| Formula | Space group | System | Functional | Remark | Result |
|---|---|---|---|---|---|
| Gd2W2O9 | P-1 | at T = 600 K | r2SCAN | - | lattice thermal conductivity (a) 1.7 W/(m K); lattice thermal conductivity (b) 1.6 W/(m K); lattice thermal conductivity (c) 1.5 W/(m K) |
| Ca5Ga2N4 | Cmce | at T = 300 K | r2SCAN | metallic, and in good metals electrons carry most of the heat; the lattice part leaves out scattering by electrons, so may be too high | lattice thermal conductivity 4.9 W/(m K); isotopically pure lattice thermal conductivity 5.0 W/(m K); lattice thermal conductivity in 100 nm grains 3.1 W/(m K); lattice thermal diffusivity 2.4 mm²/s; isochoric heat capacity 2.02 MJ/(m³ K); heat capacity weighted anharmonic linewidth percent of frequency 1.7 |
| Li3FeN2 | Ibam | at T = 600 K | r2SCAN | - | lattice thermal conductivity (a) 5.3 W/(m K); lattice thermal conductivity (b) 3.6 W/(m K); lattice thermal conductivity (c) 8.9 W/(m K) |
| Li2CdSiO4 | Pnma | at T = 600 K | r2SCAN | - | lattice thermal conductivity 3.0 W/(m K); isotopically pure lattice thermal conductivity 3.1 W/(m K); lattice thermal conductivity in 100 nm grains 2.4 W/(m K); lattice thermal diffusivity 0.91 mm²/s; isochoric heat capacity 3.36 MJ/(m³ K); heat capacity weighted anharmonic linewidth percent of frequency 4.4 |
| CsBe4(BO3)3 | Pnma | at T = 300 K | r2SCAN | - | lattice thermal conductivity 4.0 W/(m K); isotopically pure lattice thermal conductivity 4.2 W/(m K); lattice thermal conductivity in 100 nm grains 3.1 W/(m K); lattice thermal diffusivity 1.9 mm²/s; isochoric heat capacity 2.11 MJ/(m³ K); heat capacity weighted anharmonic linewidth percent of frequency 1.0 |
| Ca5Bi3F | I4/mcm | at T = 300 K | r2SCAN+rVV10 | - | lattice thermal conductivity 1.1 W/(m K); isotopically pure lattice thermal conductivity 1.1 W/(m K); lattice thermal conductivity in 100 nm grains 0.85 W/(m K); lattice thermal diffusivity 0.78 mm²/s; isochoric heat capacity 1.38 MJ/(m³ K); heat capacity weighted anharmonic linewidth percent of frequency 3.3 |
| Cs2Rb2ZnBi2 | R-3m | at 300 K | r2SCAN+rVV10 | - | lattice thermal conductivity (a) 0.46 W/(m K); lattice thermal conductivity (b) 0.46 W/(m K); lattice thermal conductivity (c) 0.44 W/(m K) |
| PrInO3 perovskite | - | at T = 600 K | r2SCAN | - | lattice thermal conductivity (a) 2.2 W/(m K); lattice thermal conductivity (b) 2.0 W/(m K); lattice thermal conductivity (c) 2.2 W/(m K) |